{"compound": "La2Pd6SnB", "space_group": "R-3m", "method": "DFT (r2SCAN)", "La 5d orbital occupancy per atom": 1.9, "DOS-weighted average of E − EF over occupied La 5d states [eV]": -2.68, "La 4f orbital occupancy per atom": 0.2, "DOS-weighted average of E − EF over occupied La 4f states [eV]": -2.40, "Pd 4d orbital occupancy per atom": 9.2, "DOS-weighted average of E − EF over occupied Pd 4d states [eV]": -3.30}
{"compound": "tetragonal MoO2(101) on RhTe(10-10)", "method": "r2SCAN+rVV10", "interfacial work of separation [J/m^2]": 0.71, "shortest distance across the interface [angstrom]": 2.76}
{"compound": "KInSe", "space_group": "Cmcm", "method": "r2SCAN+rVV10 shifted to the HSE06 gap", "refractive index n (λ → ∞)": 3.39, "optical permittivity ε_opt": 11.5, "zero-frequency electronic birefringence Δn(0)": 2.253, "refractive-index anisotropy at 589 nm": 1.690, "photon energy at which the direct absorption coefficient reaches 1 μm⁻¹ [eV]": 0.64}
{"compound": "Hf2InP", "space_group": "R-3m", "method": "DFT (r2SCAN)", "reflectance (λ = 450 nm) [%]": 54, "reflectance (λ = 550 nm) [%]": 55, "reflectance (λ = 633 nm) [%]": 53, "reflectance (λ = 650 nm) [%]": 54}
{"compound": "CrMoSe4", "space_group": "P-6m2", "method": "r2SCAN+rVV10", "DOS(EF) [per eV per atom]": 0.11}
{"compound": "ZnSnSb2(110) on an InAs(110) substrate", "method": "r2SCAN+rVV10", "remark": "not checked against measurements", "Ev(ZnSnSb2) - Ev(InAs) [eV]": 0.63, "Ec(ZnSnSb2) - Ec(InAs) [eV]": 0.66}
{"compound": "SrNi2S4", "space_group": "P21/m", "method": "r2SCAN+SOC", "remark": "The undoped crystal's own electrons and holes change the coefficient by 10 μV/K or more up to 10¹⁹ per cm³ at 600 K and up to 10²⁰ at 900 K, and the second set's often at heavier doping and lower temperature too. Those values, of which some even have their sign reversed, hang on the gap, and on giving electrons and holes the same relaxation time. r2SCAN usually makes a gap too narrow", "intrinsic σ/τ along the most conductive axis at 600 K [×10¹⁸ per Ω m s]": 0.025, "intrinsic σ/τ along the most conductive axis at 900 K [×10¹⁸ per Ω m s]": 0.40, "undoped conductivity-to-relaxation-time ratio in the second most conductive principal direction at 600 K [×10¹⁸ per Ω m s]": 0.011, "undoped conductivity-to-relaxation-time ratio in the second most conductive principal direction at 900 K [×10¹⁸ per Ω m s]": 0.18, "lowest principal conductivity over scattering time at 600 K without doping [×10¹⁸ per Ω m s]": 0.011, "lowest principal conductivity over scattering time at 900 K without doping [×10¹⁸ per Ω m s]": 0.17}
{"compound": "ordered As2Se1.5Te1.5", "space_group": "Cm", "system": "-1% (100) biaxial strain", "method": "rVV10", "wavenumber of the lowest-lying optical phonon at the Brillouin zone centre (negative if imaginary) [cm⁻¹]": 22.25}
{"compound": "Ho3Pd2Ga9", "space_group": "Immm", "method": "DFT (r2SCAN)", "E_form [eV/atom]": -0.71}
{"compound": "Ba3SnP3", "space_group": "P21/c", "system": "electrons", "method": "HSE06+SOC", "Seebeck coefficient at 600 K and a carrier concentration of 1e+18 cm⁻³ [μV/K]": -634, "Seebeck coefficient at 600 K and a carrier concentration of 1e+19 cm⁻³ [μV/K]": -437, "Seebeck coefficient at 600 K and a carrier concentration of 1e+20 cm⁻³ [μV/K]": -246, "Seebeck coefficient at 600 K and a carrier concentration of 1e+21 cm⁻³ [μV/K]": -89}
{"compound": "AlN", "space_group": "P4332", "experiment": "AlN (P63mc): electronic permittivity = 4.6", "method": "HSE06, on the structure from r2SCAN", "high-frequency dielectric constant (HSE06)": 3.38}
{"compound": "TiPdZn2", "space_group": "F-43m", "system": "(110) surface, 10.8 Å film", "method": "PET-MAD-S 1.6 (machine-learned potential)", "surface energy per unit area [J/m^2]": 1.65}
{"compound": "Rh2HfAl", "space_group": "I4/mmm", "method": "DFT (r2SCAN)", "K0 [GPa]": 205}
{"compound": "Dy2Te5O13", "space_group": "P-1", "method": "r2SCAN+rVV10", "remark": "4f levels left out", "convex hull distance ΔE_hull [meV atom⁻¹]": 7, "D_calc [g/cm3]": 6.47, "formation energy with SOC [eV/atom]": -1.913}
{"compound": "Hf2Si/F-terminated diamond(111) Schottky junction", "method": "r2SCAN with HSE06 band edges", "remark": "this method failed its lab check", "electron Schottky barrier [eV]": 0.27, "hole Schottky barrier [eV]": 5.02}
{"compound": "Ag2NiRhF8", "space_group": "P2/m", "method": "r2SCAN+U", "Ag 4d orbital occupancy per atom": 9.7, "DOS-weighted average of E − EF over occupied Ag 4d states [eV]": -1.82, "Ni 3d orbital occupancy per atom": 8.1, "DOS-weighted average of E − EF over occupied Ni 3d states [eV]": -3.13, "Rh 4d orbital occupancy per atom": 7.0, "DOS-weighted average of E − EF over occupied Rh 4d states [eV]": -2.36}